First-principles data

At the GGA-PBEsol level, LaCd₂Ge₂ [No. 164] shows a wavenumber of the lowest-lying optical phonon at the Brillouin zone centre (negative if imaginary) of 61.17 cm-1, a phonon-limited basal-plane resistivity at 300 K of 19.79 μΩ-cm, a ρc (phonon-limited, 300 K) of 18.76 μΩ-cm, an EPC constant λ of 0.383 and an electron mean free path at 300 K of 8.313 nm. At the GGA-PBEsol level, AgRu3 [I4/mmm] shows a wavenumber of the lowest-lying optical phonon at the Brillouin zone centre (negative if imaginary) of 132.9 cm-1, a phonon-limited basal-plane resistivity at 300 K of 19.95 μΩ-cm, a ρc (phonon-limited, 300 K) of 55.59 μΩ-cm, an EPC constant λ of 0.839 and an electron mean free path at 300 K of 2.737 nm. At the GGA-PBEsol level, cubic barium dichloride [No. 225] (under 4 GPa) shows a wavenumber of the lowest-lying optical phonon at the Brillouin zone centre (negative if imaginary) of 165.7 cm-1, an isotropic average of the lattice thermal conductivity tensor at 300 K of 7.089 W m⁻¹ K⁻¹ and a Tr(κL)/3 at 300 K with zero isotopic mass variance of 7.212 W m⁻¹ K⁻¹. According to Tersoff (force field), GeSi₅ [No. 44] (uniaxial strain ∥ [001]: +3%) has a wavenumber of the lowest-lying optical phonon at the Brillouin zone centre (negative if imaginary) of 170.1 cm-1. At the r²SCAN level, TiAgPt2 [P-6m2] shows a wavenumber of the lowest-lying optical phonon at the Brillouin zone centre (negative if imaginary) of 48.06 cm-1. According to GGA-PBEsol, cubic perovskite rubidium magnesium trifluoride has a wavenumber of the lowest-lying optical phonon at the Brillouin zone centre (negative if imaginary) of 144.5 cm-1, an isotropic average of the lattice thermal conductivity tensor at 300 K of 4.954 W m⁻¹ K⁻¹ and a Tr(κL)/3 at 300 K with zero isotopic mass variance of 5.001 W m⁻¹ K⁻¹. At the PET-OMat-S (machine-learned potential) level, In₂ScN₃ [No. 164] shows a wavenumber of the lowest-lying optical phonon at the Brillouin zone centre (negative if imaginary) of 101.7 cm-1. At the GGA-PBEsol level, VFeSb [F-43m] shows a wavenumber of the lowest-lying optical phonon at the Brillouin zone centre (negative if imaginary) of 223.1 cm-1, an isotropic average of the lattice thermal conductivity tensor at 300 K of 23.49 W m⁻¹ K⁻¹ and a Tr(κL)/3 at 300 K with zero isotopic mass variance of 23.72 W m⁻¹ K⁻¹. In the lab, it shows a thermal conductivity of 13 W/(m K) (half-Heusler, 298 K). According to PET-OMat-S+D3(BJ) (machine-learned potential), zinc-blende InP [F-43m] (+2% uniaxial strain along [111], other dimensions held) has a wavenumber of the lowest-lying optical phonon at the Brillouin zone centre (negative if imaginary) of 286.6 cm-1. At the DFT-LDA level, trigonal trimagnesium diantimonide (under 2 GPa) shows a wavenumber of the lowest-lying optical phonon at the Brillouin zone centre (negative if imaginary) of 79.31 cm-1. According to EAM (force field), CoTi₃ [No. 123] has a wavenumber of the lowest-lying optical phonon at the Brillouin zone centre (negative if imaginary) of 166.6 cm-1. According to PET-OMat-S (machine-learned potential), NiPtCuAl [F-43m] has a wavenumber of the lowest-lying optical phonon at the Brillouin zone centre (negative if imaginary) of 128.9 cm-1. At the GGA-PBEsol level, Zr₂Ag [No. 139] shows a wavenumber of the lowest-lying optical phonon at the Brillouin zone centre (negative if imaginary) of 119.5 cm-1, a phonon-limited basal-plane resistivity at 300 K of 29.70 μΩ-cm, a ρc (phonon-limited, 300 K) of 21.88 μΩ-cm, an EPC constant λ of 0.408 and an electron mean free path at 300 K of 6.253 nm. At the PET-OMat-S (machine-learned potential) level, HfZr₂CN₂ [No. 164] shows a wavenumber of the lowest-lying optical phonon at the Brillouin zone centre (negative if imaginary) of 101.2 cm-1. At the GGA-PBEsol level, NbZr₂TiN₄ [No. 123] shows a wavenumber of the lowest-lying optical phonon at the Brillouin zone centre (negative if imaginary) of 156.8 cm-1. According to PET-OMAD-S (machine-learned potential), Cd₄SSeTe₂ [No. 6] has a wavenumber of the lowest-lying optical phonon at the Brillouin zone centre (negative if imaginary) of 24.56 cm-1. At the GGA-PBEsol level, TaNbSi [No. 156] shows a wavenumber of the lowest-lying optical phonon at the Brillouin zone centre (negative if imaginary) of 138.2 cm-1, a phonon-limited basal-plane resistivity at 300 K of 20.21 μΩ-cm, a ρc (phonon-limited, 300 K) of 30.09 μΩ-cm, an EPC constant λ of 0.579 and an electron mean free path at 300 K of 6.095 nm. At the MACE-MPA-0 (machine-learned potential) level, VPdSi [No. 129] shows a wavenumber of the lowest-lying optical phonon at the Brillouin zone centre (negative if imaginary) of 110.8 cm-1. At the GGA-PBE level, SnSi₃ [No. 115] (uniaxial strain ∥ [110]: +2.25%) shows a wavenumber of the lowest-lying optical phonon at the Brillouin zone centre (negative if imaginary) of 98.13 cm-1. At the PBE+D3 level, cubic boron monoarsenide (uniaxial strain ∥ [111]: +1.2%) shows a wavenumber of the lowest-lying optical phonon at the Brillouin zone centre (negative if imaginary) of 678.6 cm-1. According to GGA-PBEsol, wurtzite ZnS [P63mc] has a wavenumber of the lowest-lying optical phonon at the Brillouin zone centre (negative if imaginary) of 68.37 cm-1. At the GGA-PBEsol level, GaAlSb₂ [No. 115] (biaxially strained by +2.25% in the (001) plane) shows a wavenumber of the lowest-lying optical phonon at the Brillouin zone centre (negative if imaginary) of 57.97 cm-1, an isotropic average of the lattice thermal conductivity tensor at 300 K of 30.79 W m⁻¹ K⁻¹, an in-plane (⊥ c) lattice thermal conductivity at 300 K of 32.52 W m⁻¹ K⁻¹, a lattice thermal conductivity in the c direction at 300 K of 27.34 W m⁻¹ K⁻¹ and a Tr(κL)/3 at 300 K with zero isotopic mass variance of 31.39 W m⁻¹ K⁻¹. According to PET-MAD-S 1.6 (machine-learned potential), Mg₂Sb [No. 225] has a wavenumber of the lowest-lying optical phonon at the Brillouin zone centre (negative if imaginary) of 180.1 cm-1. According to PET-MAD-S 1.6 (machine-learned potential), LiPGeO₄ [No. 82] has a wavenumber of the lowest-lying optical phonon at the Brillouin zone centre (negative if imaginary) of -110.2 cm-1.